{"compound": "indium aluminum oxide (InAlO3)", "space_group": "P6_3/mmc", "system": "magnesium atom occupying an indium lattice site (Mg_In), in the growth regime where the defect forms most readily", "method": "r2SCAN with HSE06 band edges", "remark": "further charges may be stable", "E_f(q = +1, E_F = E_VBM) [eV]": 2.66, "E_f(q = 0, E_F = E_VBM) [eV]": 1.74, "E_f(q = -1, E_F = E_VBM) [eV]": 2.82}
{"compound": "InI2Br", "space_group": "P-1", "method": "r2SCAN+rVV10", "hole effective mass at 27° from the a* axis [m0]": 1.4, "effective hole mass 21° away from the [011] direction [m0]": 2.4, "effective hole mass 16° away from the [1−11] direction [m0]": 5.2}
{"compound": "Zr-Rh-Pd compound Zr3RhPd2", "space_group": "Cmmm", "method": "r2SCAN", "zz component of the Rh electric-field-gradient tensor in its principal axis system [×10²¹ V/m²]": 2.19, "EFG asymmetry parameter η at the Rh site": 0.32, "zz component of the Pd electric-field-gradient tensor in its principal axis system [×10²¹ V/m²]": 2.47, "EFG asymmetry parameter η at the Pd site": 0.93, "Pd quadrupolar coupling magnitude [MHz]": 39.4, "highest pure quadrupole resonance frequency of palladium [MHz]": 10.5}
{"compound": "titanium niobium nitride (Ti3NbN)", "space_group": "Pm-3m", "system": "neutral interstitial niobium (Nb_i), simulation box of 35 atoms", "method": "HSE06", "DOS within ~0.4 eV of E_F [states/eV per atom]": 0.514}
{"compound": "palmierite-type Ba3Nb2O8", "system": "under 3 GPa pressure", "method": "M08-SO", "computed minimum vertical band gap [eV]": 8.374}
{"compound": "Ca-Rh compound Ca4Rh3", "space_group": "C2/c", "method": "r2SCAN", "stiffness matrix element C44 [GPa]": 24.1, "stiffness matrix element C55 [GPa]": 27.9, "stiffness matrix element C66 [GPa]": 19.9, "stiffness matrix element C15 [GPa]": 0.9, "stiffness matrix element C25 [GPa]": -6.6, "stiffness matrix element C35 [GPa]": 8.0}
{"compound": "cesium sodium gadolinium phosphide (Cs2NaGdP2)", "space_group": "Ibam", "method": "r2SCAN+rVV10", "computed lowest direct bandgap [eV]": 1.59}
{"compound": "PbZn2Br6", "space_group": "C2/c", "method": "r2SCAN+rVV10", "bromine 4p band centre (filled states only, valence band top at zero) [eV]": -1.79}
{"compound": "calcium cobalt scandium oxide (Ca3CoScO6)", "space_group": "R-3c", "method": "r2SCAN+U", "ε_inf": 4.33, "phonon contribution to the static permittivity": 9.37, "index of refraction (n)": 2.08, "optical anisotropy Δn": 0.192, "reflectivity below the band gap": 0.123, "α_el [Å³ per formula unit]": 15.9}
{"compound": "C10H12N2O3", "space_group": "P2_1", "method": "r2SCAN+rVV10", "E_above_hull [meV/atom]": 133, "cohesive energy per atom [eV/atom]": 4.90, "D_calc [g/cc]": 1.33}
{"compound": "yttrium tantalum oxide (Y5Ta2O12)", "space_group": "C2/m", "method": "r2SCAN", "B_0 [GPa]": 165}
{"compound": "lead zirconium titanium oxide (Pb4Zr3TiO12)", "space_group": "P2_1", "method": "HSE06", "V/N [Å³ per atom]": 14.2}